Computed values

At the PBEsol level, Ga$_5$AlAs$_3$Sb$_3$ (No. 146) shows a unit cell volume (hexagonal axes) of 926.6 Å³ and a number of formula units Z of 3.

According to LDA, BaCa$_2$Sb$_2$ (barium calcium antimonide) (No. 164) has a unit-cell volume (5 atoms) of 182.8 Å³.

At the PBEsol level, ZnIn2O4 (Pnma) shows a cell volume V of 360.7 Å³ and a number of formula units Z of 4.

According to LDA, Cr$_3$Ge (chromium germanide) (No. 194) has a unit cell volume (Z = 2) of 92.10 Å³.

According to PBE+D3(BJ), InS (indium sulfide) (No. 194) has a unit cell volume of 211.1 Å³ and a number of formula units Z of 4.

According to r2SCAN, TaV$_2$Mo$_5$ intermetallic (No. 139) has a unit cell volume (Z = 2) of 243.9 Å³ and a volume per atom of 15.24 Å³.

According to r2SCAN, SnZn$_2$SeTe$_2$ (No. 8) has a unit cell volume (24 atoms) of 723.1 Å³ and a volume per atom of 30.13 Å³.

According to PBEsol, Ba2AuO2I (R-3m) has a volume of the conventional unit cell (hexagonal axes) of 499.9 Å³, a number of formula units Z of 3 and a volume per atom of 27.77 Å³.

According to r2SCAN, Nb$_3$ZnC (niobium zinc carbide) (No. 63) has a conventional cell volume of 296.6 Å³ and a number of atoms in the cell of 20.

According to r2SCAN, Cu$_2$AgAu intermetallic (No. 8) has a unit-cell volume (Z = 2) of 115.5 Å³.

According to PBE, NbW (Cmmm) has a cell volume (Z = 2) of 67.70 Å³.

At the r2SCAN+D3(BJ) level, InB$_6$N$_7$ (No. 42) shows a unit cell volume (56 atoms) of 547.1 Å³.

According to r2SCAN, CePd₂GeSi (#107) has a unit cell volume of 183.8 Å³ and a number of atoms in the cell of 10.

According to r2SCAN, PdTi$_4$S$_8$ (palladium titanium sulfide) (No. 216) has a unit-cell volume of 1005 Å³, a number of atoms in the cell of 52 and a volume per atom of 19.32 Å³.

At the PBE level, Mo6Co4Ni2B (Fd-3m) shows a unit cell volume (104 atoms) of 1297 Å³.

At the PBEsol level, V$_3$W$_3$Mo$_2$ intermetallic (No. 71) shows a unit cell volume (Z = 2) of 231.5 Å³.

At the optB86b-vdW level, cubic Laves phase LaRh$_2$ shows a volume of the unit cell of 444.7 Å³ and a number of formula units Z of 8.

At the PBEsol level, Mg₂SnSiSb₄ (#82) shows a cell volume V of 513.4 Å³ and a number of formula units Z of 2.

At the r2SCAN+rVV10 level, At$_2$Br (No. 5) shows a unit cell volume of 499.3 Å³ and a number of atoms in the cell of 12.

According to PBE, Pd$_{12}$In$_3$Pb intermetallic (No. 229) has a cell volume V (32 atoms) of 539.6 Å³.

According to r2SCAN, Cs2PtAs2 (P21/c) has a volume of the unit cell of 330.0 Å³, a number of formula units Z of 2 and a volume per atom of 33.00 Å³.

According to r2SCAN, Th2AlAu3 (P-6m2) has a cell volume of 137.1 Å³ and a number of formula units Z of 1.

According to vdW-DF3-opt2, LaCdO$_2$I (No. 36) has a conventional cell volume (Z = 4) of 486.0 Å³.

At the r2SCAN level, Mg$_2$Sc$_6$C (magnesium scandium carbide) (No. 225) shows a unit cell volume of 790.6 Å³, a number of atoms in the cell of 36 and a volume per atom of 21.96 Å³.

According to r2SCAN, Li$_2$AuO$_2$ (lithium gold oxide) (No. 139) has a cell volume (10 atoms) of 102.6 Å³ and a volume per atom of 10.26 Å³.

According to MS-B86bl, Pd$_3$FeCu$_2$ intermetallic (No. 123) has a cell volume V (Z = 1) of 80.17 Å³.

At the PBEsol level, Li$_4$NH (No. 88) shows a unit-cell volume (Z = 4) of 227.1 Å³ and a volume per atom of 9.464 Å³.

At the r2SCAN+rVV10 level, Cd2AsBr (I-42d) shows a unit-cell volume of 489.4 Å³ and a number of formula units Z of 4.

According to r2SCAN+U, CaMoO$_3$ (calcium molybdenum oxide) (No. 62) has a cell volume V of 240.0 Å³, a number of formula units Z of 4 and a volume per atom of 12.00 Å³.

According to r2SCAN+rVV10, Mg$_5$Te$_4$S (No. 119) has a unit cell volume of 617.2 Å³, a number of atoms in the cell of 20 and a volume per atom of 30.86 Å³.

At the r2SCAN+D3(BJ) level, Cd$_2$SnGeS$_6$ (No. 146) shows a cell volume V (hexagonal axes) of 629.1 Å³, a number of atoms in the cell of 30 and a volume per atom of 20.97 Å³.

According to r2SCAN, NaCuV$_2$O$_6$ (sodium copper vanadium oxide) (No. 23) has a unit cell volume of 397.6 Å³ and a number of atoms in the cell of 40.